Q: What does r2SCAN+U shifted to the HSE06 gap give for Na₃Mn₂PuO₆ (sodium manganese plutonium oxide) in C2/m, monoclinic?
A: The refractive index at long wavelengths is 2.02, the electronic permittivity is 4.08, the refractive index at 589 nm is 1.80, the birefringence at long wavelengths is 0.249, the birefringence at 589 nm is 0.444 and the onset of direct absorption at 1 per μm is 1.95 eV.

Task: estimate the a photovoltaic cell's simulation (drift-diffusion, with HSE06's gap and AMSET on r2SCAN's bands) result for BaCu₂S₂ (barium copper sulfide) in Pnma, orthorhombic.
Answer: cell efficiency under the laser at 405 nm 44.9 %, fill factor under the laser at 405 nm 87 %, short-circuit current per watt under the laser at 405 nm 324 mA/W and open-circuit voltage under the laser at 405 nm 1.60 V

Q: What does PBEsol+DMFT at 600 K with U = 5.1 eV and a fixed double counting give for Ti₃Si (titanium silicide) in I4̄, tetragonal (u: 5.1, double counting: fixed, bands: pbesol, kelvin: 600)?
A: The magnetic ions' share of the states at the poorer edge of the gap by DMFT, taken as 0 if there is no gap or a wide band sets it is 0.00 %.

Task: estimate the r2SCAN+rVV10 result for a nanosheet of MnNiS₄ (manganese nickel sulfide) in C2/m, monoclinic (1-layer slab).
Answer: cleavage energy 0.33 J/m2

Q: What does r²SCAN give for ZnIr2Se4 in Fd-3m?
A: The energy above hull is 25 meV/atom, the cohesive energy is 4.18 eV/atom, the density is 8.79 g/cm³ and the formation energy with spin-orbit coupling is -0.484 eV/atom.

Task: estimate the r²SCAN result for Pt12AuIn3 in P4/mmm.
Answer: absorption of a small sphere in water (400 to 700 nm) 15 μm²/μm³ and absorption of a small sphere in water (700 to 1350 nm) 4.1 μm²/μm³

Q: What does r²SCAN give for Np₂Sb (neptunium antimonide) in P6₃/mmc, hexagonal?
A: The band centre from the Fermi level (filled shells, Sb 5p) is -2.45 eV.

Task: estimate the PET-OMAD-S+D3(BJ) (machine-learned potential) result for PbBrI in R3̄m, rhombohedral (+2% (0001) biaxial strain).
Answer: lowest optical phonon at the zone centre (negative if imaginary) 20.46 cm⁻¹

Q: What does r2SCAN+U give for Co₃B₇O₁₃I in R3c, rhombohedral?
A: The electron mass (in the ab plane) is 50 m_e and the electron mass (along c) is 16 m_e.

Q: What does r²SCAN give for ZrF₄ (zirconium fluoride) in P2₁/c, monoclinic?
A: The electron Frohlich coupling is 6.70 and the mean longitudinal polar phonon is 67 meV.

Q: What does HSE give for the Sr 3d5/2 level in Sr₂P₂S₆ in P2₁/c, monoclinic?
A: The binding energy from the valence band top is 131.21 eV.

Task: estimate the r²SCAN result for intermetallic Y₃ScZn₂ in P4/mmm, tetragonal.
Answer: plasma frequency 3.12 eV, rms Fermi velocity 3.37 ×10⁵ m/s, resistivity times mean free path 19.1 ×10⁻¹⁶ Ω m², lowest plasma frequency 2.26 eV, highest plasma frequency 3.47 eV and resistivity times mean free path along best axis 16.1 ×10⁻¹⁶ Ω m²